HfNbPtS6 (hafnium niobium platinum sulfide) (P3m1) (under uniaxial strain of -1% in the [11-20] direction) was studied in PBEsol+DMFT, where its electronic heat capacity coefficient equals 7.146 mJ/(mol K²).
La2PdGa2 (C2/m) was studied in r2SCAN, where its energy above the hull (EAH) equals 49 meV/atom, its atomization energy per atom equals 4.31 eV/atom, its density of states at the Fermi level equals 0.64 per eV per atom, its unrenormalised electronic heat capacity coefficient equals 7.60 mJ/(mol K²) and its ρ equals 6.94 g/cm3.
VS2 (vanadium sulfide) (R-3m) ((0001)-plane biaxial strain: +1.6%, cell clamped out of plane) was studied in PBEsol+DMFT, where its electronic heat capacity coefficient equals 10.146 mJ/(mol K²).
CrVAsO6 (P42nm) was studied in r²SCAN+U, where its S_vib(50 K) equals 2.7 J/(mol K), its S_vib(100 K) equals 16.2 J/(mol K), its S_vib(200 K) equals 66.6 J/(mol K), its S_vib(298 K) equals 119.7 J/(mol K), its S_vib(600 K) equals 246.6 J/(mol K) and its S_vib(1000 K) equals 354.6 J/(mol K).
Within r2SCAN, Ni8Si2Sb (C2/m) is found to have an energy above the hull (EAH) of 76 meV/atom, an atomization energy per atom of 4.75 eV/atom, a density of states at the Fermi level of 0.66 per eV per atom, an unrenormalised electronic heat capacity coefficient of 17.2 mJ/(mol K²), a ρ of 8.42 g/cm3 and a SOC-corrected formation energy of -0.286 eV/atom.
SrZn2Si2 (strontium zinc silicide) (P4/nmm) was studied in r2SCAN, where its energy above the hull (EAH) equals 41 meV/atom, its atomization energy per atom equals 3.13 eV/atom, its density of states at the Fermi level equals 0.20 per eV per atom, its unrenormalised electronic heat capacity coefficient equals 2.30 mJ/(mol K²) and its ρ equals 4.79 g/cm3.
Within PBEsol+DMFT, YFeSi2 (C2/m) is found to have an electronic heat capacity coefficient of 10.600 mJ/(mol K²).
Within r2SCAN, La3Y2Sn3 (P63/mcm) is found to have an energy above the hull (EAH) of 15 meV/atom, an atomization energy per atom of 4.57 eV/atom, a density of states at the Fermi level of 0.53 per eV per atom, an unrenormalised electronic heat capacity coefficient of 10.08 mJ/(mol K²), a ρ of 6.13 g/cm3 and a SOC-corrected formation energy of -0.841 eV/atom.
Within PBEsol+DMFT, Hf6MnAs2 (P-62m) is found to have an electronic heat capacity coefficient of 35.280 mJ/(mol K²).
Within r2SCAN, V5W4Fe intermetallic (P4/mmm) is found to have an energy above the hull (EAH) of 21 meV/atom, an atomization energy per atom of 6.06 eV/atom, a density of states at the Fermi level of 0.55 per eV per atom, an unrenormalised electronic heat capacity coefficient of 13.0 mJ/(mol K²), a ρ of 12.31 g/cm3 and a SOC-corrected formation energy of -0.063 eV/atom.
Within r2SCAN, La2Ni4RhGe3 (P-4m2) is found to have an energy above the hull (EAH) of 77 meV/atom, an atomization energy per atom of 4.95 eV/atom, a density of states at the Fermi level of 0.83 per eV per atom, an unrenormalised electronic heat capacity coefficient of 19.5 mJ/(mol K²) and a ρ of 8.16 g/cm3.
SrCa3Mg3 intermetallic (Cmmm) was studied in r2SCAN, where its energy above the hull (EAH) equals 96 meV/atom, its atomization energy per atom equals 1.87 eV/atom, its density of states at the Fermi level equals 0.73 per eV per atom, its unrenormalised electronic heat capacity coefficient equals 12.04 mJ/(mol K²) and its ρ equals 1.84 g/cm3.
LaNiAl3 intermetallic (I4mm) was studied in r2SCAN, where its energy above the hull (EAH) equals 46 meV/atom, its atomization energy per atom equals 4.44 eV/atom, its density of states at the Fermi level equals 0.52 per eV per atom, its unrenormalised electronic heat capacity coefficient equals 6.15 mJ/(mol K²) and its ρ equals 4.80 g/cm3.
VNi9Sn2 (P4/mmm) was studied in r2SCAN, where its energy above the hull (EAH) equals 6 meV/atom, its atomization energy per atom equals 4.58 eV/atom, its density of states at the Fermi level equals 0.39 per eV per atom, its unrenormalised electronic heat capacity coefficient equals 11.0 mJ/(mol K²), its ρ equals 9.44 g/cm3 and its SOC-corrected formation energy equals -0.158 eV/atom.
Zr5RuFe4 intermetallic (P4/mmm) was studied in PBEsol+DMFT, where its electronic heat capacity coefficient equals 18.84 mJ/(mol K²).
Within r2SCAN, SrAu6Bi2 intermetallic (Immm) is found to have an energy above the hull (EAH) of 105 meV/atom, an atomization energy per atom of 3.21 eV/atom, a density of states at the Fermi level of 0.37 per eV per atom, an unrenormalised electronic heat capacity coefficient of 7.83 mJ/(mol K²), a ρ of 12.91 g/cm3 and a SOC-corrected formation energy of -0.179 eV/atom.
RuPdNi2 intermetallic (P4/mmm) was studied in PBEsol+DMFT, where its electronic heat capacity coefficient equals 25.412 mJ/(mol K²).
V6AuAl intermetallic (Pm-3) was studied in r2SCAN, where its energy above the hull (EAH) equals 39 meV/atom, its atomization energy per atom equals 4.54 eV/atom, its density of states at the Fermi level equals 1.20 per eV per atom, its unrenormalised electronic heat capacity coefficient equals 22.64 mJ/(mol K²), its ρ equals 7.71 g/cm3 and its SOC-corrected formation energy equals -0.181 eV/atom.
Within r²SCAN+rVV10, a-Si18.4Nb9.5Zr2.2Ti1.6O68.3 (remark: a learned potential made the glass) is found to have a phonon entropy at 300 K of 1.97 k_B per atom and a zero-point energy of 90.1 meV/atom.
Ba5CaMg3 intermetallic (P6_3/mcm) was studied in r2SCAN, where its energy above the hull (EAH) equals 59 meV/atom, its atomization energy per atom equals 1.93 eV/atom, its density of states at the Fermi level equals 0.90 per eV per atom, its unrenormalised electronic heat capacity coefficient equals 19.17 mJ/(mol K²) and its ρ equals 3.16 g/cm3.
Zn2Ga3Sn intermetallic (Cmcm) was studied in r2SCAN, where its energy above the hull (EAH) equals 126 meV/atom, its atomization energy per atom equals 2.33 eV/atom, its density of states at the Fermi level equals 0.34 per eV per atom, its unrenormalised electronic heat capacity coefficient equals 4.86 mJ/(mol K²), its ρ equals 6.86 g/cm3 and its SOC-corrected formation energy equals 0.127 eV/atom.
SrAu6Zn3 intermetallic (P2_1/c) was studied in r2SCAN, where its energy above the hull (EAH) equals 53 meV/atom, its atomization energy per atom equals 3.03 eV/atom, its density of states at the Fermi level equals 0.28 per eV per atom, its unrenormalised electronic heat capacity coefficient equals 6.7 mJ/(mol K²), its ρ equals 12.86 g/cm3 and its SOC-corrected formation energy equals -0.361 eV/atom.
HfMo2N2 (hafnium molybdenum nitride) (Immm) was studied in PBEsol+DMFT, where its electronic heat capacity coefficient equals 6.895 mJ/(mol K²).
Within a learned potential, quasi-harmonic to first order, at constant pressure, without any electrons' part, on a structure that the potential relaxed and DFT didn't, Mg2TiRh3 intermetallic (Cmmm) is found to have a heat capacity at constant pressure at 300 K by a learned potential of 138.6 J/(mol K).